- ScIrRhGa (F-43m): WC cell volume 237.2 Å³, number of formula units Z 4, volume per atom 14.83 Å³
- MnTcO3 (R3c): PBE+U cell volume (hexagonal axes) 339.0 Å³, number of formula units Z 6
- YCu₂H (P4/nmm): DFT (PBE) unit-cell volume (8 atoms) 113.8 Å³
- ZnSnAsP (Cc): r²SCAN+rVV10 cell volume V (16 atoms) 377.8 Å³
- Sr₂TiNbO₆ (P4/mmm): DFT (PBEsol) volume of the unit cell (Z = 1) 124.0 Å³
- CsCl-type NbRu: optB88-vdW cell volume V 31.95 Å³, number of formula units Z 1
- Fe₃CoGe₄ (R3): DFT (r2SCAN) volume of the unit cell (hexagonal axes, 24 atoms) 304.1 Å³
- CrGe₂F₆ (C2/c): r²SCAN+U+rVV10 volume of the conventional unit cell (Z = 4) 508.3 Å³
- MgZn3SeTe3 (Cm): DFT (r2SCAN) unit-cell volume 451.7 Å³, number of formula units Z 2, volume per atom 28.23 Å³
- Fe4Pd2Pt3 (Fmm2): EAM (force field) unit cell volume (36 atoms) 470.5 Å³
- K₂AlGaSe₄ (P1): DFT (PBEsol) volume of the unit cell (24 atoms) 702.7 Å³
- ThNiAl (P6̄2m): DFT (r2SCAN) cell volume V (Z = 3) 174.0 Å³
- Li₈SrCaB₄O₁₂ (P2/m): DFT (PBE) conventional cell volume 275.5 Å³, number of formula units Z 1
- TaWAl6 (P4/mmm): DFT-LDA unit cell volume 119.0 Å³, number of atoms in the cell 8, volume per atom 14.87 Å³
- SrBi (P4/mmm): r²SCAN+rVV10 cell volume (Z = 1) 68.12 Å³
- TaVPd4Ni2 (C222): DFT (r2SCAN) volume of the unit cell (Z = 2) 220.7 Å³